According to r2SCAN meta-GGA, Y4Pd3Sn (Pmm2) has a mean net atomic charge of Y from Bader analysis of 1.64 e, a mean net atomic charge of Pd from Bader analysis of -1.69 e and a mean net atomic charge of Sn from Bader analysis of -1.51 e.

According to r2SCAN+U, RbCrF5 (Pmc2_1) has a ΔE_hull of 0.0 meV/atom and a crystal density of 3.59 g/cm^3.

According to r2SCAN+U, V4OF11 (C2) has an effective density of states in the valence band at 300 K of 3.8e+20 per cm³ and a spacing between the uppermost valence band and the next one of like spin of 0.01 eV.

According to r2SCAN+U shifted to the HSE06 gap, NiAsO4 (I4_1md) has a refractive index at 589 nm (E ⊥ c) of 4.09 and a nc(589 nm) of 4.25.

According to r2SCAN+U, Bi2ZnFeO6 (R3) has an ab-plane hole mass of 2.7 m_0 and a c-axis hole mass mh,c of 4.9 m_0.

According to r2SCAN meta-GGA, Ta2ZnAl3 (P6_3/mmc) has a CIELAB lightness L* of 77, a CIELAB red-green coordinate a* of 3, a CIE b* of 0.00 and a C* (CIELAB color) of 3.

At the r2SCAN meta-GGA level, Mg3Ni2CuIn3 (P-62m) shows an ωp of 4.83 eV, an rms electron group velocity at EF of 7.46 ×10⁵ m/s, a λ × ρ0 of 17.0 ×10⁻¹⁶ Ω m², a minimum plasma frequency of 4.54 eV, a highest plasma frequency ωp in any direction of 4.97 eV and a best-axis ρλ of 16.9 ×10⁻¹⁶ Ω m².

According to r2SCAN meta-GGA, beta-HfMo2O8 (C2/c) has a square root of the per-axis mean-square displacement (MSD) of Hf at 0 K of 0.028 Å, a square root of the per-axis mean-square displacement (MSD) of Mo at 0 K of 0.034 Å and a square root of the per-axis mean-square displacement (MSD) of O at 0 K of 0.060 Å.

At the r2SCAN meta-GGA level, Pd3Tl2Se2 (R-3m) shows a bare Drude plasma energy of 3.02 eV, a smallest eigenvalue of the unscreened plasma frequency tensor of 2.87 eV, a solar absorptance of an opaque sample of 51 %, a luminous transmittance of a 10 nm thick film of 42 % and an average interband ε₂ between 800 and 2500 nm of 24.

At the r2SCAN meta-GGA level, K2Cm2Ti3O10 (I4/mmm) shows an electron occupation of the 3d subshell per titanium atom of 2.0, a Ti 3d-band center vs. VBM (occupied states) of -3.40 eV, an electron occupation of the 2p subshell per oxygen atom of 4.9 and an O 2p-band center vs. VBM (occupied states) of -2.46 eV.

At the r2SCAN with HSE06 band edges level, YSi on CdSe(10-10) (remark: this method failed a lab check: a barrier's change between two contacts on one III–V crystal; this method failed a lab check: a barrier's change between two nitrides or other such compounds on Si or Ge) shows an electron Schottky barrier of -0.45 eV and a hole Schottky barrier of 1.87 eV.

At the r2SCAN with HSE06 band edges level, Si_N in BeCN2 (I-4m2) (at the chemical potentials of the host's decomposition phases) shows an E_form at the VBM (q = +3) of 5.42 eV, an E_form at the VBM (q = +2) of 5.92 eV, an E_form at the VBM (q = +1) of 6.81 eV and an E_form at the VBM (q = -1) of 12.54 eV.

At the r2SCAN+D3(BJ) level, MgTe (R-3m) shows a lowest optical phonon frequency at Γ (imaginary shown as negative) of 63.16 1/cm, a direction-averaged lattice contribution to the thermal conductivity at 300 K of 7.243 W/(m·K), a κL perpendicular to c at 300 K of 10.08 W/(m·K), a lattice contribution to the c-axis thermal conductivity at 300 K of 1.572 W/(m·K) and an average κL at 300 K (isotopically pure) of 7.465 W/(m·K).

According to r2SCAN meta-GGA, KNiPaS3 (Cmcm) has a K/G of 1.78, a compressional wave velocity of 3.79 km s⁻¹, a shear wave velocity of 2.15 km s⁻¹, a vm of 2.39 km s⁻¹, a ΘD of 250 K and an amorphous limit of the lattice thermal conductivity of 0.56 W/(m·K).

According to r2SCAN+rVV10 with HSE06 band edges, Sb_Se in CsSnSe3 (P-1) (Wyck. 2i, x/a = 0.19, y/b = 0.62, z/c = 0.61) has a number of singly occupied orbitals in the +1 charge state of 0.00, a number of singly occupied orbitals in the 0 charge state of 1 and a number of singly occupied orbitals in the -1 charge state of 0.00.

According to r2SCAN with spin–orbit coupling, electrons in NiAs-type BaO (P63/mmc) has a (S²σ/τ)_max at T = 300 K of 10 ×10¹⁰ W/(m K² s), a (S²σ/τ)_max at T = 600 K of 29 ×10¹⁰ W/(m K² s) and a (S²σ/τ)_max at T = 900 K of 54 ×10¹⁰ W/(m K² s).

At the HSE06 with spin–orbit coupling level, electrons in CdSnGeAsP (P1) shows a maximum power factor per unit relaxation time (PF/τ) for Seebeck magnitudes ≥ 100 μV/K at 300 K of 5.9 ×10¹⁰ W/(m K² s) and a maximum power factor per unit relaxation time (PF/τ) for Seebeck magnitudes ≥ 100 μV/K at 600 K of 24 ×10¹⁰ W/(m K² s).

At the r2SCAN meta-GGA level, AgCoCr4Se8 (F-43m) shows an Ag 4d PDOS at EF (states/eV/Ag atom) of 0.27, a Co 3d PDOS at EF (states/eV/Co atom) of 1.00, a Cr 3d PDOS at EF (states/eV/Cr atom) of 0.27 and a Se 4p PDOS at EF (states/eV/Se atom) of 0.46.

According to r2SCAN meta-GGA, Fe4Co3 (I4/mmm) has a bare Drude plasma energy of 6.69 eV, a smallest eigenvalue of the unscreened plasma frequency tensor of 6.40 eV, a lowest plasmon excitation energy of 8.85 eV, a −ε′/ε″ (633 nm) of 0.12, a solar absorptance of an opaque sample of 38 % and a luminous transmittance of a 10 nm thick film of 26 %.

At the DFT (PBEsol) level, Cd substituting for Ag in AgAl7 (Fm-3m) (1 in 4) (remark: doubtful) shows an average DOS within approximately ±0.4 eV of the Fermi level of 0.353 states/eV per atom.

At the r2SCAN meta-GGA level, the (1 0 0) face of kyawthuite (BiSbO4) shows an E_vac − E_VBM of 5.63 eV.

At the HSE06 with spin–orbit coupling level, pyrite-type ZnSe2 shows an undoped Seebeck coefficient at 900 K of 125 μV K⁻¹.

At the SG4 level, Ta2PtNiCu2Al2 (P-4m2) shows an average volume per atom of 14.1 Å³/atom.

According to HSE06 with spin–orbit coupling, holes in SbO(AsO4) (P2_12_12_1) (remark: The holes are so heavy that they may hop rather than move in bands, which the calculation assumes) has an absolute Seebeck coefficient S(T = 900 K) at doping level N = 1e+18 cm⁻³ of 807 μV K⁻¹, an absolute Seebeck coefficient S(T = 900 K) at doping level N = 1e+19 cm⁻³ of 608 μV K⁻¹, an absolute Seebeck coefficient S(T = 900 K) at doping level N = 1e+20 cm⁻³ of 409 μV K⁻¹ and an absolute Seebeck coefficient S(T = 900 K) at doping level N = 1e+21 cm⁻³ of 206 μV K⁻¹.